Computed values

At the PBEsol+DMFT level, RuZn [Pm-3m] shows a largest local d moment surviving at long times in the paramagnet of 0.398 μ_B, a max. instantaneous d moment of 1.490 μ_B and a mass enhancement m*/m of 1.428. According to PBEsol+DMFT, TiAuAl [F-43m] has a largest local d moment surviving at long times in the paramagnet of 0.004 μ_B and a max. instantaneous d moment of 1.638 μ_B. At the PBEsol+DMFT level, TiCo3B2 [P6/mmm] shows a largest local d moment surviving at long times in the paramagnet of 0.218 μ_B, a max. instantaneous d moment of 1.585 μ_B and a mass enhancement m*/m of 1.297. According to PBEsol+DMFT, Mo3Ag [Pm-3n] has a largest local d moment surviving at long times in the paramagnet of 0.111 μ_B, a max. instantaneous d moment of 1.788 μ_B and a mass enhancement m*/m of 1.127. At the PBEsol+DMFT level, ZrVSb [I4/mmm] shows a largest local d moment surviving at long times in the paramagnet of 0.286 μ_B, a max. instantaneous d moment of 1.888 μ_B and a mass enhancement m*/m of 1.228. According to PBEsol+DMFT, Fe6InGe [P4/mmm] has a largest local d moment surviving at long times in the paramagnet of 1.911 μ_B and a max. instantaneous d moment of 2.372 μ_B. According to PBEsol+DMFT, B2 RhAl [Pm-3m] has a largest local d moment surviving at long times in the paramagnet of 0.041 μ_B, a max. instantaneous d moment of 1.120 μ_B and a mass enhancement m*/m of 1.071. At the PBEsol+DMFT level, Sc2PdSb3 [P-4m2] ((001) biaxial strain, ε = -0.75%) shows a largest local d moment surviving at long times in the paramagnet of 0.016 μ_B, a max. instantaneous d moment of 0.691 μ_B and a mass enhancement m*/m of 1.004. At the PBEsol+DMFT level, InSnCrCl6 [P3] (+4.5% shear strain between [1-100] and [11-20]) shows a largest local d moment surviving at long times in the paramagnet of 3.035 μ_B and a max. instantaneous d moment of 3.194 μ_B. At the PBEsol+DMFT level, Fe5Ni4Si3 [Imm2] (Imm2 configuration, 67% heteroatomic pairs) shows a largest local d moment surviving at long times in the paramagnet of 2.314 μ_B and a max. instantaneous d moment of 2.573 μ_B. At the PBEsol+DMFT level, InNiO3 [R3c] shows a largest local d moment surviving at long times in the paramagnet of 0.711 μ_B, a max. instantaneous d moment of 1.410 μ_B and a mass enhancement m*/m of 2.859. At the PBEsol+DMFT level, MnPdNiGa [I-4m2] (+1% biaxial strain in the (001) plane) shows a largest local d moment surviving at long times in the paramagnet of 3.625 μ_B and a max. instantaneous d moment of 3.760 μ_B. According to PBEsol+DMFT, Cd2InVAs4 [I-4] (-0.75% biaxial strain in the (001) plane) has a largest local d moment surviving at long times in the paramagnet of 0.080 μ_B, a max. instantaneous d moment of 1.818 μ_B and a mass enhancement m*/m of 1.096. According to PBEsol+DMFT, Rh6CuNiAl4 [I4/mmm] has a largest local d moment surviving at long times in the paramagnet of 0.789 μ_B and a max. instantaneous d moment of 1.152 μ_B. At the PBEsol+DMFT level, the (11-20) surface of V2CoNiSi2 [R-3m] (3.8 Å film) shows a largest local d moment surviving at long times in the paramagnet of 2.038 μ_B and a max. instantaneous d moment of 2.695 μ_B. According to PBEsol+DMFT, SrCo2GeP [I4mm] has a largest local d moment surviving at long times in the paramagnet of 0.128 μ_B and a max. instantaneous d moment of 1.390 μ_B. According to PBEsol+DMFT, Cr7Ga3 [C2/m] (uniaxial strain ∥ [010]: +4.5%) has a largest local d moment surviving at long times in the paramagnet of 0.977 μ_B, a max. instantaneous d moment of 2.289 μ_B and a mass enhancement m*/m of 1.728. At the PBEsol+DMFT level, Mg2RhAl2In [C2/m] shows a largest local d moment surviving at long times in the paramagnet of 0.000 μ_B, a max. instantaneous d moment of 1.056 μ_B and a mass enhancement m*/m of 1.026. According to PBEsol+DMFT, C10H8Cl2CuI2N2 [P-1] has a largest local d moment surviving at long times in the paramagnet of 0.711 μ_B and a max. instantaneous d moment of 0.861 μ_B. At the PBEsol+DMFT level, B11 TiAu (uniaxial strain ∥ [001]: +0.8%) shows a largest local d moment surviving at long times in the paramagnet of 0.095 μ_B, a max. instantaneous d moment of 1.657 μ_B and a mass enhancement m*/m of 1.153. At the PBEsol+DMFT level, CaTiN2 [I-42d] shows a largest local d moment surviving at long times in the paramagnet of 0.034 μ_B and a max. instantaneous d moment of 1.379 μ_B. At the PBEsol+DMFT level, Ta4Co7Ag [R-3m] (uniaxial strain ∥ [1-100]: -2%) shows a largest local d moment surviving at long times in the paramagnet of 0.345 μ_B, a max. instantaneous d moment of 1.508 μ_B and a mass enhancement m*/m of 1.419. At the PBEsol+DMFT level, Mn3CdO4 [R-3m] shows a largest local d moment surviving at long times in the paramagnet of 4.853 μ_B and a max. instantaneous d moment of 4.868 μ_B. At the PBEsol+DMFT level, V2Fe5 [I4/mmm] shows a largest local d moment surviving at long times in the paramagnet of 2.033 μ_B and a max. instantaneous d moment of 2.453 μ_B. According to PBEsol+DMFT, NiTa2Se6 [C2/m] has a largest local d moment surviving at long times in the paramagnet of 0.000 μ_B, a max. instantaneous d moment of 0.982 μ_B and a mass enhancement m*/m of 1.030. At the PBEsol+DMFT level, ZrMnSb [P4/nmm] shows a largest local d moment surviving at long times in the paramagnet of 0.495 μ_B, a max. instantaneous d moment of 2.031 μ_B and a mass enhancement m*/m of 1.471. According to PBEsol+DMFT, nickel orthosilicate [Fd-3m] (under 5 GPa) has a largest local d moment surviving at long times in the paramagnet of 1.872 μ_B and a max. instantaneous d moment of 1.905 μ_B.